Computed values

When tetragonal Ru₂PtCuAl₂ (P-4m2, #115) is calculated with PBEsol (remark: another spin order may be lower), the magnetic moment is 1.15 μB per formula unit. We ran AM05 on Ta2MnRu3 (P4/mmm) (remark: other calculations of this phase find no net moment) and found that its magnetic moment is 4.42 μB per formula unit. When orthorhombic Mn₂SiTeF₆ (Fdd2, #43) is calculated with r²SCAN+U, the magnetic moment is 0.00 μB per formula unit. When dinickel orthosilicate spinel is calculated with r2SCAN (remark: other calculations of this phase find no net moment), the magnetic moment is 4.00 μB per formula unit. We ran r²SCAN+U on monoclinic GaV₂O₆ (Cm, #8) (remark: the magnetic order is undecided) and found that its magnetic moment is 1.00 μB per formula unit. We ran r2SCAN on monoclinic Li₂Y₂FeS₅ (P2₁/m, #11) and found that its magnetic moment is 0.00 μB per formula unit. We ran PBEsol on rhombohedral bismuth indate (BiInO₃) (R3c, #161) and found that its magnetic moment is 0.00 μB per formula unit. We ran LDA on trigonal Co₂AlIn (P-3m1, #164) and found that its magnetic moment is 0.28 μB per formula unit. We ran r2SCAN on cubic TiIrCoIn (F-43m, #216) (remark: other calculations of this phase find no net moment) and found that its magnetic moment is 1.03 μB per formula unit. We ran r2SCAN on HfP2 (Pnma) and found that its magnetic moment is 0.00 μB per formula unit. When Cu3Ti3O8 (C2/m) is calculated with r²SCAN+U (remark: the magnetic order is undecided), the magnetic moment is 1.00 μB per formula unit. When MnRuO3 (R3c) is calculated with LDA (remark: another spin order may be lower), the magnetic moment is 2.98 μB per formula unit.